First-principles data

r2SCAN gives C2 La2 Mo1 (space group No. 136) an energy above the ground-state hull of 0.0 meV atom⁻¹, a cohesive energy per atom of 6.01 eV atom⁻¹, a DOS at EF of 0.49 per eV per atom, an unrenormalized Sommerfeld coefficient γ0 of 5.75 mJ/(mol K²) and a ρ of 7.25 g/cm^3.

r2SCAN+U predicts that K2 Ni1 O6 Pt3 (space group No. 166) has an energy above the ground-state hull of 54 meV atom⁻¹, a DOS at EF of 0.18 per eV per atom, an unrenormalized Sommerfeld coefficient γ0 of 4.9 mJ/(mol K²), a ρ of 6.88 g/cm^3 and an E_form (SOC) of -1.089 eV atom⁻¹.

r2SCAN gives Rh5 U1 Zn2 (space group No. 139) an energy above the ground-state hull of 0.0 meV atom⁻¹, a cohesive energy per atom of 5.05 eV atom⁻¹, a DOS at EF of 0.48 per eV per atom, an unrenormalized Sommerfeld coefficient γ0 of 9.12 mJ/(mol K²), a ρ of 12.56 g/cm^3 and an E_form (SOC) of -0.623 eV atom⁻¹.

r2SCAN+rVV10 predicts that Bi2 C1 Y4 (space group No. 139) has an energy above the ground-state hull of 6 meV atom⁻¹, a cohesive energy per atom of 5.15 eV atom⁻¹, a DOS at EF of 0.75 per eV per atom, an unrenormalized Sommerfeld coefficient γ0 of 12.46 mJ/(mol K²), a ρ of 7.07 g/cm^3 and an E_form (SOC) of -0.816 eV atom⁻¹.

r2SCAN gives Ag2 Pd1 Zn3 (space group No. 123) an energy above the ground-state hull of 37 meV atom⁻¹, a cohesive energy per atom of 2.59 eV atom⁻¹, a DOS at EF of 0.29 per eV per atom, an unrenormalized Sommerfeld coefficient γ0 of 4.08 mJ/(mol K²) and a ρ of 9.55 g/cm^3.

r2SCAN+rVV10 gives Cl3 Cu1 Rb1 (space group No. 194) an energy above the ground-state hull of 45 meV atom⁻¹, a cohesive energy per atom of 3.19 eV atom⁻¹, a DOS at EF of 0.54 per eV per atom, an unrenormalized Sommerfeld coefficient γ0 of 6.40 mJ/(mol K²) and a ρ of 3.58 g/cm^3.

r2SCAN predicts that Ag3 Au9 Sr1 (space group No. 12) has an energy above the ground-state hull of 54 meV atom⁻¹, a cohesive energy per atom of 3.38 eV atom⁻¹, a DOS at EF of 0.22 per eV per atom, an unrenormalized Sommerfeld coefficient γ0 of 6.8 mJ/(mol K²), a ρ of 14.45 g/cm^3 and an E_form (SOC) of -0.198 eV atom⁻¹.

r2SCAN gives Co2 Sc6 Si1 (space group No. 71) an energy above the ground-state hull of 37 meV atom⁻¹, a cohesive energy per atom of 4.59 eV atom⁻¹, a DOS at EF of 0.45 per eV per atom, an unrenormalized Sommerfeld coefficient γ0 of 9.45 mJ/(mol K²) and a ρ of 4.04 g/cm^3.

r2SCAN predicts that Al1 H8 Li2 Pu1 (space group No. 2) has an energy above the ground-state hull of 55 meV atom⁻¹, a cohesive energy per atom of 2.73 eV atom⁻¹, a DOS at EF of 0.04 per eV per atom, an unrenormalized Sommerfeld coefficient γ0 of 1.1 mJ/(mol K²), a ρ of 4.31 g/cm^3 and an E_form (SOC) of -0.331 eV atom⁻¹.

r2SCAN gives Ge1 Y1 Zn1 (space group No. 194) an energy above the ground-state hull of 0.0 meV atom⁻¹, a cohesive energy per atom of 3.93 eV atom⁻¹, a DOS at EF of 0.18 per eV per atom, an unrenormalized Sommerfeld coefficient γ0 of 1.26 mJ/(mol K²) and a ρ of 6.24 g/cm^3.

r2SCAN gives Ag3 Ba6 Zn1 (space group No. 11) an energy above the ground-state hull of 54 meV atom⁻¹, a cohesive energy per atom of 2.38 eV atom⁻¹, a DOS at EF of 0.83 per eV per atom, an unrenormalized Sommerfeld coefficient γ0 of 19.5 mJ/(mol K²) and a ρ of 4.65 g/cm^3.

r2SCAN+rVV10 predicts that Cu1 K1 Pu1 S1 Se2 (space group No. 11) has an energy above the ground-state hull of 45 meV atom⁻¹, a cohesive energy per atom of 4.22 eV atom⁻¹, a DOS at EF of 0.49 per eV per atom, an unrenormalized Sommerfeld coefficient γ0 of 6.90 mJ/(mol K²), a ρ of 5.72 g/cm^3 and an E_form (SOC) of -1.349 eV atom⁻¹.

r2SCAN gives La3Ag4Si4 (space group Immm) an energy above the ground-state hull of 41 meV atom⁻¹, a cohesive energy per atom of 4.35 eV atom⁻¹, a DOS at EF of 0.28 per eV per atom, an unrenormalized Sommerfeld coefficient γ0 of 7.3 mJ/(mol K²) and a ρ of 6.74 g/cm^3.

r2SCAN+rVV10 predicts that In1 La4 N1 Sb1 (space group No. 63) has an energy above the ground-state hull of 106 meV atom⁻¹, a cohesive energy per atom of 4.97 eV atom⁻¹, a DOS at EF of 0.68 per eV per atom, an unrenormalized Sommerfeld coefficient γ0 of 11.13 mJ/(mol K²), a ρ of 6.43 g/cm^3 and an E_form (SOC) of -1.091 eV atom⁻¹.

r2SCAN gives Mo1 V1 W6 (space group No. 123) an energy above the ground-state hull of 1 meV atom⁻¹, a cohesive energy per atom of 7.32 eV atom⁻¹, a DOS at EF of 0.37 per eV per atom, an unrenormalized Sommerfeld coefficient γ0 of 7.04 mJ/(mol K²), a ρ of 16.7 g/cm^3 and an E_form (SOC) of -0.049 eV atom⁻¹.

r2SCAN gives Ce2 N1 O1 (space group No. 166) an energy above the ground-state hull of 0.0 meV atom⁻¹, a cohesive energy per atom of 6.34 eV atom⁻¹, a DOS at EF of 0.71 per eV per atom, an unrenormalized Sommerfeld coefficient γ0 of 6.72 mJ/(mol K²) and a ρ of 7.97 g/cm^3.

r2SCAN predicts that Mg3 Rh1 Y4 (space group No. 123) has an energy above the ground-state hull of 34 meV atom⁻¹, a cohesive energy per atom of 3.67 eV atom⁻¹, a DOS at EF of 0.78 per eV per atom, an unrenormalized Sommerfeld coefficient γ0 of 14.80 mJ/(mol K²) and a ρ of 4.32 g/cm^3.

r2SCAN predicts that Ca1 Ge2 Mg4 (space group No. 136) has an energy above the ground-state hull of 70 meV atom⁻¹, a cohesive energy per atom of 2.75 eV atom⁻¹, a DOS at EF of 0.32 per eV per atom, an unrenormalized Sommerfeld coefficient γ0 of 5.32 mJ/(mol K²) and a ρ of 3.04 g/cm^3.

r2SCAN predicts that ScTi2Al2 (space group P4/mbm) has an energy above the ground-state hull of 76 meV atom⁻¹, a cohesive energy per atom of 4.44 eV atom⁻¹, a DOS at EF of 1.20 per eV per atom, an unrenormalized Sommerfeld coefficient γ0 of 14.10 mJ/(mol K²) and a ρ of 3.53 g/cm^3.

r2SCAN predicts that Mg5Zn3 (space group Cmmm) has an energy above the ground-state hull of 58 meV atom⁻¹, a cohesive energy per atom of 1.66 eV atom⁻¹, a DOS at EF of 0.32 per eV per atom, an unrenormalized Sommerfeld coefficient γ0 of 6.00 mJ/(mol K²) and a ρ of 3.54 g/cm^3.

r2SCAN predicts that Au2 Cu1 Sn4 (space group No. 12) has an energy above the ground-state hull of 41 meV atom⁻¹, a cohesive energy per atom of 3.44 eV atom⁻¹, a DOS at EF of 0.37 per eV per atom, an unrenormalized Sommerfeld coefficient γ0 of 6.16 mJ/(mol K²), a ρ of 9.75 g/cm^3 and an E_form (SOC) of -0.053 eV atom⁻¹.

r2SCAN gives Ga2 Ru1 Sc1 (space group No. 225) an energy above the ground-state hull of 74 meV atom⁻¹, a cohesive energy per atom of 4.56 eV atom⁻¹, a DOS at EF of 0.41 per eV per atom, an unrenormalized Sommerfeld coefficient γ0 of 3.88 mJ/(mol K²) and a ρ of 7.76 g/cm^3.

r2SCAN gives Ni3 Sc2 Zn2 (space group No. 166) an energy above the ground-state hull of 91 meV atom⁻¹, a cohesive energy per atom of 3.93 eV atom⁻¹, a DOS at EF of 0.49 per eV per atom, an unrenormalized Sommerfeld coefficient γ0 of 8.12 mJ/(mol K²) and a ρ of 6.42 g/cm^3.

r2SCAN predicts that Ni3In2Se2 (space group R-3m) has an energy above the ground-state hull of 27 meV atom⁻¹, a cohesive energy per atom of 3.76 eV atom⁻¹, a DOS at EF of 0.53 per eV per atom, an unrenormalized Sommerfeld coefficient γ0 of 8.75 mJ/(mol K²) and a ρ of 7.80 g/cm^3.

r2SCAN gives S3 Y4 Zn1 (space group No. 139) an energy above the ground-state hull of 11 meV atom⁻¹, a cohesive energy per atom of 5.15 eV atom⁻¹, a DOS at EF of 0.31 per eV per atom, an unrenormalized Sommerfeld coefficient γ0 of 5.76 mJ/(mol K²) and a ρ of 4.86 g/cm^3.

r2SCAN gives Hf1 In5 Sc4 (space group No. 123) an energy above the ground-state hull of 1 meV atom⁻¹, a cohesive energy per atom of 3.94 eV atom⁻¹, a DOS at EF of 0.50 per eV per atom, an unrenormalized Sommerfeld coefficient γ0 of 11.8 mJ/(mol K²), a ρ of 7.03 g/cm^3 and an E_form (SOC) of -0.500 eV atom⁻¹.

r2SCAN predicts that Cd9 K14 Tl21 (space group No. 189) has an energy above the ground-state hull of 0.0 meV atom⁻¹, a cohesive energy per atom of 1.66 eV atom⁻¹, a DOS at EF of 0.17 per eV per atom, an unrenormalized Sommerfeld coefficient γ0 of 17.6 mJ/(mol K²), a ρ of 6.47 g/cm^3 and an E_form (SOC) of -0.205 eV atom⁻¹.

r2SCAN predicts that Al3 Rh1 Zr2 (space group No. 194) has an energy above the ground-state hull of 0.0 meV atom⁻¹, a cohesive energy per atom of 5.39 eV atom⁻¹, a DOS at EF of 0.60 per eV per atom, an unrenormalized Sommerfeld coefficient γ0 of 8.46 mJ/(mol K²) and a ρ of 5.92 g/cm^3.

r2SCAN gives Ga2 In1 Ir2 (space group No. 127) an energy above the ground-state hull of 99 meV atom⁻¹, a cohesive energy per atom of 4.80 eV atom⁻¹, a DOS at EF of 0.25 per eV per atom, an unrenormalized Sommerfeld coefficient γ0 of 2.95 mJ/(mol K²), a ρ of 13.32 g/cm^3 and an E_form (SOC) of -0.311 eV atom⁻¹.

r2SCAN gives Cs2 F12 Pd3 Sc1 (space group No. 166) an energy above the ground-state hull of 29 meV atom⁻¹, a cohesive energy per atom of 4.03 eV atom⁻¹, a DOS at EF of 0.014 per eV per atom, an unrenormalized Sommerfeld coefficient γ0 of 0.5 mJ/(mol K²) and a ρ of 4.50 g/cm^3.

r2SCAN gives Ga2 Ge3 Yb1 (space group No. 36) an energy above the ground-state hull of 0.0 meV atom⁻¹, a cohesive energy per atom of 3.58 eV atom⁻¹, a DOS at EF of 0.18 per eV per atom, an unrenormalized Sommerfeld coefficient γ0 of 2.58 mJ/(mol K²), a ρ of 6.86 g/cm^3 and an E_form (SOC) of -0.353 eV atom⁻¹.

r2SCAN gives MnRuPdAl (space group F-43m) an energy above the ground-state hull of 76 meV atom⁻¹, a cohesive energy per atom of 4.88 eV atom⁻¹, a DOS at EF of 0.54 per eV per atom, an unrenormalized Sommerfeld coefficient γ0 of 5.12 mJ/(mol K²) and a ρ of 8.67 g/cm^3.